| compound | symmetry | functional | magnetic moment [μB/formula unit] |
|---|---|---|---|
| BaRuP | P4/nmm | optB86b-vdW | 0.00 |